First-principles data

r2SCAN+rVV10 run on Tl2Te3 (#15) finished: cell volume V = 667.2 Å³, number of atoms in the cell = 20
r2SCAN meta-GGA run on Ba2AcZr3AsO8 (#129) finished: unit cell volume (30 atoms) = 499.5 Å³
PET-OMat-S (machine-learned potential) run on B2 TiFe finished: cell volume (2 atoms) = 25.77 Å³, volume per atom = 12.88 Å³
r2SCAN+rVV10 run on RbMnCrTe2 (I-4m2) finished: unit cell volume (10 atoms) = 291.8 Å³, volume per atom = 29.18 Å³
r2SCAN meta-GGA run on rock salt SiC (#225) finished: volume of the unit cell (Z = 4) = 65.42 Å³
r2SCAN meta-GGA run on corundum-type In2S3 finished: volume of the unit cell (hexagonal axes, 30 atoms) = 669.2 Å³, volume per atom = 22.31 Å³
PET-OMAD-S (machine-learned potential) run on SrGeTeO6 (#149) finished: unit-cell volume = 124.0 Å³, number of atoms in the cell = 9
DFT-LDA run on AuCuCoSn (#156) finished: volume of the conventional unit cell = 64.55 Å³, number of formula units Z = 1, volume per atom = 16.14 Å³
HSE06 hybrid DFT run on K2CdTiO4 (#82) (remark: doubtful: it relaxed to a cell whose proportions differ from the given one's by over 8%) finished: conventional cell volume = 285.3 Å³, number of atoms in the cell = 16
PET-OMat-S (machine-learned potential) run on TiO2 (#141) finished: volume of the unit cell = 297.5 Å³, number of atoms in the cell = 12, volume per atom = 24.79 Å³
r2SCAN meta-GGA run on SrBi2Sc2O7 (#155) finished: volume of the unit cell (hexagonal axes, 36 atoms) = 674.5 Å³
r2SCAN meta-GGA run on MgCu5Ga7 (Imm2) finished: cell volume V = 378.0 Å³, number of formula units Z = 2
r2SCAN+U run on RbRa2Ni2F9 (R3m) finished: cell volume (hexagonal axes, Z = 3) = 635.9 Å³
PET-MAD-S 1.6 (machine-learned potential) run on ZnSb (#191) finished: cell volume (2 atoms) = 46.91 Å³
r2SCAN meta-GGA run on In2B2Al3Sb7 (R3m) finished: unit cell volume (hexagonal axes, 42 atoms) = 1168 Å³
r2SCAN meta-GGA run on InBNSb (#160) finished: unit cell volume (hexagonal axes, 12 atoms) = 207.9 Å³
DFT-LDA run on MgCd (P4/mmm) finished: cell volume V = 39.33 Å³, number of atoms in the cell = 2
HSE06 hybrid DFT run on YCuIn (#194) finished: cell volume V (6 atoms) = 131.4 Å³, volume per atom = 21.90 Å³
r2SCAN+rVV10 run on KHSO4 (#4) finished: cell volume = 186.8 Å³, number of atoms in the cell = 14
r2SCAN meta-GGA run on CaAu6Bi2 (#156) finished: cell volume V = 385.2 Å³, number of atoms in the cell = 18
DFT (PBE) run on cubic PbHfO3 (#221) finished: volume of the conventional unit cell (5 atoms) = 72.44 Å³
HSE06 hybrid DFT run on CoPt2Ni (#123) (remark: doubtful) finished: unit-cell volume = 54.95 Å³, number of formula units Z = 1, volume per atom = 13.74 Å³
r2SCAN meta-GGA run on Zr2Pd2AlBi (#122) finished: cell volume V = 509.8 Å³, number of formula units Z = 4, volume per atom = 21.24 Å³
SCAN run on Ca2Pd3Ga (#166) finished: unit cell volume (hexagonal axes, 18 atoms) = 332.3 Å³
DFT (PBEsol) run on SrPt3Ga4 (P4/mmm) finished: cell volume (Z = 1) = 150.3 Å³
DFT (PBEsol) run on γ'-MoC finished: unit cell volume (8 atoms) = 81.95 Å³
DFT (PBE) run on Li2CrO4 (#122) finished: volume of the unit cell = 336.8 Å³, number of atoms in the cell = 28, volume per atom = 12.03 Å³
MACE-MPA-0 (machine-learned potential) run on TiCo2Ni (P4/mmm) finished: volume of the unit cell = 47.04 Å³, number of formula units Z = 1
DFT (PBEsol) run on cubic LaAlO3 finished: cell volume V = 53.63 Å³, number of atoms in the cell = 5
DFT (PBEsol) run on Ti2CdI4 (#12) finished: volume of the conventional unit cell (14 atoms) = 448.0 Å³
vdW-DF-cx run on Fe4O5 (#63) finished: volume of the unit cell (36 atoms) = 343.8 Å³, volume per atom = 9.550 Å³
PET-OMAD-S (machine-learned potential) run on ordered Ta0.5Nb1.5AsBi (#8) finished: volume of the unit cell = 316.1 Å³, number of atoms in the cell = 16, volume per atom = 19.76 Å³